Calculated properties

DFT (r2SCAN) predicts that Ho₁₂Pt₇In (I4/mcm) has a N_5d(EF) of Ho in states/(eV·Ho atom) of 0.69, a N_5d(EF) of Pt in states/(eV·Pt atom) of 0.10, a N_5s(EF) of In in states/(eV·In atom) of 0.023 and a N_5p(EF) of In in states/(eV·In atom) of 0.48. r²SCAN+rVV10 with HSE06 band edges gives N incorporated on the Te sublattice (N_Te) in Sr₃TeS₂ (Immm) (in the growth that favours it most) a defect formation energy at the valence band maximum (q = +1) of 1.51 eV, a defect formation energy at the valence band maximum (q = 0) of 1.74 eV and a defect formation energy at the valence band maximum (q = -1) of 2.88 eV. DFT (r2SCAN) gives MgCu₅In₇ (Imm2) a reflectivity at 450 nm of 78 %, a reflectivity at 550 nm of 79 %, a reflectivity at 633 nm of 81 % and a reflectivity at 650 nm of 81 %. DFT (r2SCAN) gives Ti₂Co₂CuAl₅ (P4/mbm) an ωp of 2.33 eV, a √⟨v_F²⟩ of 2.89 ×10⁵ m/s, a ρλ of 28.3 ×10⁻¹⁶ Ω m², a lowest free-carrier plasma energy of 2.26 eV, a maximum plasma frequency of 2.47 eV and a ρλ product along the best axis of 23.8 ×10⁻¹⁶ Ω m². DFT (r2SCAN) predicts that Ta3V7Si6 (P-62m) has a Young modulus of 282 GPa. DFT (r2SCAN) gives YIrSb (P6̄2m) a density of states at the Fermi level with spin-orbit coupling of 0.47 per eV per atom. DFT (r2SCAN) gives ordered ZnSe₀.₁₂₅Te₀.₈₇₅ (R3m) a formation energy of -0.6 eV per atom. DFT (r2SCAN) gives NiCuBi (P4/nmm) (remark: metallic, and in good metals electrons carry most of the heat) a Pugh's ductility index (B/G) of 2.68, a longitudinal wave velocity of 3.56 km s⁻¹, a transverse sound velocity of 1.78 km s⁻¹, an average elastic wave velocity vm of 1.99 km s⁻¹, a Debye temperature of 232 K and a κL,min of 0.61 W/m·K. r²SCAN+SOC predicts that mobile electrons in Mg₂ZnS₃ (Cc) has a Seebeck coefficient α for a doping density of 1e+18/cm³ at 300 K of -320 μV/K, a Seebeck coefficient α for a doping density of 1e+19/cm³ at 300 K of -142 μV/K and a Seebeck coefficient α for a doping density of 1e+20/cm³ at 300 K of -38 μV/K. r²SCAN+rVV10 predicts that BaAu2InBi (I-4m2) has a density of states at the Fermi level with spin-orbit coupling of 0.46 per eV per atom. hybrid DFT (HSE06) gives Li₂AgMnCl₆ (P1) a computed energy band gap of 0.0 eV. r²SCAN+rVV10 gives Fm-3m CaS(100) on Pnma Ca2Ge(001) a work of separation W_sep of 0.779 J/m^2, a shortest film–substrate distance of 2.79 Å and an interface dipole potential of -0.302 eV. DFT (PBEsol) gives LaRhP (I4₁md) (-1.6% uniaxial strain along [110]) (remark: without LO-TO splitting) a maximum zone-center phonon frequency (no LO-TO splitting) of 337 cm^-1. DFT (PBEsol) predicts that MnAg₅ (Cmmm) has a vL (polycrystal) of 4.058 km s⁻¹, a polycrystalline transverse sound velocity of 1.911 km s⁻¹ and a Debye temperature from elastic wave velocities of 252.2 K. hybrid DFT (HSE06) gives LaLu₂Ga₂ (Fmmm) a computed energy band gap of 0.0 eV. DFT (r2SCAN) predicts that Sr4PtO6 (R-3c) has a largest ωLO among the polar modes of 579 cm^-1. r²SCAN with HSE06 band edges predicts that an interstitial H atom (Hᵢ) in brannerite-type zinc metavanadate (in the growth that favours it most) has a defect formation energy at the valence band maximum (q = +1) of -2.03 eV and a defect formation energy at the valence band maximum (q = 0) of 0.40 eV. r²SCAN+rVV10 gives ytterbium(II) iodide (P3̄m1) a r.m.s. amplitude of thermal vibration of Yb along the c-axis at T = 298 K of 0.170 Å, an rms vibrational amplitude of ytterbium in a direction perpendicular to c at 298 K of 0.131 Å, a r.m.s. amplitude of thermal vibration of I along the c-axis at T = 298 K of 0.146 Å and an rms vibrational amplitude of iodine in a direction perpendicular to c at 298 K of 0.144 Å. r²SCAN+rVV10 gives F-43m BP(110) on F-43m CdSe(110) a work of separation W_sep of 0.650 J/m^2, a shortest film–substrate distance of 2.06 Å and an interface dipole potential of 0.0561 eV. DFT (r2SCAN) predicts that Ba₅Y₈Zn₄O₂₁ (I4/m) has a mn* parallel to the (001) plane of 6.8 m₀ and an effective electron mass in the c direction of 1.1 m₀. DFT (r2SCAN) gives As incorporated on the Si sublattice (As_Si) (next to 3 Hf and 6 Pt) in Hf₃Pt₄Si₄ (C2/m) (1 in 12) a DOS within ~0.4 eV of EF of 0.300 states/eV per atom. rev-vdW-DF2 gives RuBi₂AlO₆ (R3̄) (remark: doubtful: it includes the strain energy of another functional's geometry) a formation energy of -1.7 eV per atom. r²SCAN+rVV10 gives an orthorhombic Cr₃C₂(001)/cubic PbTiO₃(100) stack (remark: this method failed a lab check: work of separation) a work of separation W_sep of 3.17 J/m^2. DFT (r2SCAN) gives In₂Al (P3̄) a net magnetization of 0.0 μB per atom.